1. ScZr₃N₄ (010) surface [Cmmm, No. 65]: r²SCAN surface energy σ 1.55 J/m2
2. BaSrPtAg [F4̄3m, No. 216]: r²SCAN plasma frequency ωp 4.24 eV, vF,rms 5.85 ×10⁵ m/s, ρ·λ 17.0 ×10⁻¹⁶ Ω m²